Formula & Space group & Case & Theory & Result \\
\hline
Cs3Rb2NpF9 & P-3m1 & - & r²SCAN & E$_{coh}$ 4.33 eV per atom; mass density 4.26 g/cm^3; formation enthalpy with spin-orbit coupling -3.267 eV per atom \\
(114) Er1 Ni2 P2 surface & I4/mmm & no spin & r²SCAN & vacuum work function 3.80 eV \\
Cr1 Np3 Rb4 S8 & R$\bar{3}$m & - & r2SCAN+rVV10 & net spin moment 0.94 μB/atom \\
Cs2 Ge4 N3 Sc8 & I4/mmm & no spin & r²SCAN & E$_f$ -1.11 eV per atom \\